We ran r2SCAN on Cu9S8 (Fm-3m) and found that its mean atomic volume is 16.5 Å³/atom. We ran B3LYP on Pt7IrO15F (P32) and found that its mean atomic volume is 10.2 Å³/atom.